Calculated properties

NiPd2Te2 [Ibam] by r²SCAN → unit cell volume (Z = 4) 373.6 Å³
monoclinic Cu$_{5}$Ni$_{2}$ [C2/m, no. 12] by PET-OMat-S (machine-learned potential) → unit cell volume 160.0 Å³, number of formula units Z 2
monoclinic MoZrO$_{5}$ [C2/c, no. 15] by HSE → unit cell volume (Z = 4) 488.6 Å³
HfV2SnS8 [P2/m] by r²SCAN+D3(BJ) → unit cell volume (12 atoms) 242.2 Å³, volume per atom 20.18 Å³
tetragonal Ag$_{3}$Sr$_{2}$Si$_{5}$ [P-4m2, no. 115] by GGA-PBE → unit cell volume (Z = 1) 202.9 Å³, volume per atom 20.29 Å³
monoclinic Al$_{2}$Zn$_{2}$SiGeO$_{8}$F$_{2}$ [C2, no. 5] by r²SCAN → unit cell volume 326.3 Å³, number of atoms in the cell 32
tetragonal Pt$_{2}$Si by RPBE → unit cell volume 96.16 Å³, number of formula units Z 2, volume per atom 16.03 Å³
gamma-VH2 [Fm-3m] by GGA-PBEsol → unit cell volume 72.24 Å³, number of atoms in the cell 12, volume per atom 6.020 Å³